DFT results

Q: What does r2SCAN+D3(BJ)-ATM give for Cs₃KAg₂P₂ (Pm)?
A: The unit cell volume is 262.1 Å³ and the number of formula units Z is 1.

Task: estimate the SevenNet-l3i5 (machine-learned potential) result for Zr₃SiC (Pm3̄m).
Answer: unit cell volume (5 atoms) 88.94 Å³

Task: estimate the GFN1-xTB (tight binding) result for Sn2Si2CGe3 (R3m).
Answer: unit cell volume (hexagonal axes) 525.7 Å³, number of atoms in the cell 24 and volume per atom 21.90 Å³

Task: estimate the MACE-MPA-0 (machine-learned potential) result for CoGa3 (P42/mnm).
Answer: unit cell volume (Z = 4) 250.5 Å³

Q: What does PET-OMat-S (machine-learned potential) give for Ruddlesden-Popper Ba2SnO4 (I4/mmm)?
A: The unit cell volume is 239.6 Å³ and the number of atoms in the cell is 14.

Q: What does MACE-MPA-0 (machine-learned potential) give for orthorhombic AgInS₂?
A: The unit cell volume (Z = 4) is 407.3 Å³.

Task: estimate the PBEsol result for MnFePtNi₉ (Amm2).
Answer: unit cell volume (Z = 2) 265.4 Å³ and volume per atom 11.06 Å³

Q: What does HSEsol give for Mg₈HgBe₇Te₁₆ (I4̄)?
A: The unit cell volume (64 atoms) is 1772 Å³.

Task: estimate the r²SCAN result for Hf₄MnIr₂ (R3̄m).
Answer: unit cell volume (hexagonal axes) 391.9 Å³ and number of atoms in the cell 21

Task: estimate the r²SCAN result for Ru₄CoNi₃ (Imm2).
Answer: unit cell volume (Z = 2) 195.3 Å³ and volume per atom 12.21 Å³

Q: What does PBEsol give for SnSi₂ (I4₁/amd)?
A: The unit cell volume (Z = 4) is 292.8 Å³.

Q: What does PBEsol give for NaLiCrO₄ (Cmcm)?
A: The unit cell volume (Z = 4) is 349.1 Å³.

Task: estimate the SevenNet-0+D3(BJ) (machine-learned potential) result for La2YAlO6 (R-3).
Answer: unit cell volume (hexagonal axes) 393.5 Å³, number of formula units Z 3 and volume per atom 13.12 Å³

Task: estimate the PBE+D3 result for Ba2HgB2O6 (R-3m).
Answer: unit cell volume (hexagonal axes) 483.7 Å³ and number of atoms in the cell 33

Q: What does BLYP give for LaO₃ (Cmcm)?
A: The unit cell volume (16 atoms) is 229.1 Å³ and the volume per atom is 14.32 Å³.

Task: estimate the GFN1-xTB (tight binding) result for Ti₃V₂N₄ (C2/m).
Answer: unit cell volume 161.2 Å³, number of formula units Z 2 and volume per atom 8.957 Å³